Computed values

Calculations on the aluminum molybdenum oxide AlMoO3 (C2/c, no. 15) with r2SCAN+U yield a conventional cell volume of 494.4 Å³ and a number of atoms in the cell of 40.